First-principles data

r2SCAN run on monoclinic Cd₅HgS₃Te₃ (space group Cm) finished: unit cell volume (Z = 2) = 722.4 Å³
LAK run on Li6AlP3 (space group Cm) finished: volume of the unit cell (20 atoms) = 299.4 Å³
PBEsol run on tetragonal CoCu₈ (space group I4/mmm) finished: cell volume V (18 atoms) = 202.2 Å³
TM run on orthorhombic ScIn₂N₃ (space group Immm) finished: volume of the conventional unit cell = 147.6 Å³, number of formula units Z = 2
r2SCAN run on Fe2P-type Pt2Ge (space group P-62m) finished: volume of the unit cell (9 atoms) = 139.2 Å³
PBEsol+D3(BJ) run on cubic Cs₂NaInCl₆ (space group Fm3̄m) finished: conventional cell volume = 1105 Å³, number of atoms in the cell = 40
HSE06 run on trigonal LaSc₂N₃ (space group P3̄m1) finished: unit cell volume (Z = 1) = 80.82 Å³, volume per atom = 13.47 Å³
LDA run on rhombohedral Sn₃SeS₅ (space group R3) finished: unit-cell volume (hexagonal axes, Z = 3) = 594.0 Å³
SevenNet-l3i5 (machine-learned potential) run on tetragonal NiSi (space group P4/nmm) finished: unit cell volume = 46.65 Å³, number of formula units Z = 2
rVV10 run on monoclinic C₂N₄O₄Se₃ (space group C2/c) finished: unit-cell volume (Z = 4) = 823.7 Å³
PBEsol run on monoclinic RbAsF₄ (space group C2) finished: conventional cell volume = 227.0 Å³, number of formula units Z = 2, volume per atom = 18.91 Å³
r2SCAN run on SrSb2Te4 (space group C2/m) finished: volume of the unit cell = 1050 Å³, number of atoms in the cell = 28
r2SCAN run on tetragonal ordered AlP₀.₅As₀.₅ (space group P4̄m2) finished: conventional cell volume (4 atoms) = 86.54 Å³
r2SCAN run on monoclinic SrCdAlF₇ (space group P2₁/c) finished: unit cell volume = 499.6 Å³, number of atoms in the cell = 40
GFN1-xTB (tight binding) run on pyrite-type RuO₂ finished: volume of the unit cell (12 atoms) = 116.7 Å³
MACE-MPA-0 (machine-learned potential) run on Cu3Au-type Cu₃Pt finished: unit-cell volume = 51.92 Å³, number of atoms in the cell = 4
EAM (force field) run on monoclinic FePdNi₄ (space group C2/m) finished: cell volume V = 141.3 Å³, number of formula units Z = 2, volume per atom = 11.78 Å³
r2SCAN+rVV10 run on orthorhombic YZr₂Te₃ (space group Imm2) finished: unit cell volume = 615.1 Å³, number of atoms in the cell = 24, volume per atom = 25.63 Å³
r2SCAN run on NbMo4Ni4P4 (space group I4/m) finished: unit cell volume = 328.1 Å³, number of formula units Z = 2
PET-MAD-S 1.6 (machine-learned potential) run on orthorhombic B₃N₂P (space group Imm2) finished: conventional cell volume = 92.63 Å³, number of atoms in the cell = 12
SOGGA11 run on NbNi3 (space group P63/mmc) finished: volume of the unit cell = 103.4 Å³, number of atoms in the cell = 8, volume per atom = 12.92 Å³
r2SCAN run on orthorhombic Mg₂NiO₃ (space group Immm) finished: unit cell volume = 109.7 Å³, number of atoms in the cell = 12
PBEsol run on WSi (space group P4/nmm) finished: volume of the unit cell (4 atoms) = 55.62 Å³
r2SCAN run on orthorhombic TiPtGe₂ (space group Pmc2₁) finished: unit cell volume (8 atoms) = 133.6 Å³